{"formula": "(1 0 1)-oriented AlIrY surface", "sg": "Pnma, #62", "case": "YIr-terminated, with Y beneath", "xc": "DFT-r2SCAN", "surface energy [J/m²]": 1.39}